Simulation summary

Task: estimate the DFT-PBEsol result for LuYPCl (R3m).
Answer: cell volume V (hexagonal axes, Z = 3) 254.0 Å³ and volume per atom 21.17 Å³

Q: What does r2SCANh give for ilmenite sodium bismuthate(V) (R-3)?
A: The volume of the conventional unit cell (hexagonal axes, 30 atoms) is 424.8 Å³.

Task: estimate the DFT-r2SCAN result for Sr3CaRh2Ag2N2 (Fmmm).
Answer: unit-cell volume 858.0 Å³ and number of formula units Z 4

Task: estimate the PBE+D3(BJ) result for CuSe (copper monoselenide) (P4/nmm).
Answer: volume of the unit cell (4 atoms) 72.07 Å³

Q: What does r2SCAN+rVV10 give for LiGeTe2 (P2/m)?
A: The unit cell volume (8 atoms) is 223.0 Å³.

Task: estimate the PET-OMat-S (machine-learned potential) result for VAlO3 (R-3).
Answer: volume of the unit cell (hexagonal axes) 292.4 Å³ and number of atoms in the cell 30

Task: estimate the DFT-PBEsol result for LiAgAlInS4 (I-4).
Answer: conventional cell volume (Z = 2) 344.1 Å³

Task: estimate the r2SCAN+rVV10 result for Zn3BeTe4 (I-42m).
Answer: volume of the unit cell (16 atoms) 426.6 Å³ and volume per atom 26.66 Å³

Q: What does DFT-PBEsol give for CrAs2 (chromium diarsenide) (Cmc2_1)?
A: The unit-cell volume is 179.0 Å³ and the number of formula units Z is 4.

Q: What does DFT-PBE give for ordered Sn0.25Ge0.125Si0.625 (Pmm2)?
A: The unit cell volume is 195.1 Å³ and the number of atoms in the cell is 8.

Q: What does DFT-r2SCAN give for Ni9Zn2Sb (P4/mmm)?
A: The unit cell volume is 138.5 Å³, the number of atoms in the cell is 12 and the volume per atom is 11.54 Å³.

Task: estimate the DFT-r2SCAN result for La4Nd2O9 (C2/m).
Answer: volume of the conventional unit cell (30 atoms) 483.6 Å³